the learned potential PET-MAD, at its own relaxed structure and not DFT's gives SnZnTi [No. 194] a mean atomic volume of the MLFF-optimized structure of 17.49 A^3/atom, a formation energy ΔE<sub>f</sub> with structures relaxed and evaluated by a machine-learned interatomic potential of -0.161 eV atom⁻¹ and an energy relative to competing phases from a machine-learning potential at its own optimized geometries of 131 meV atom⁻¹.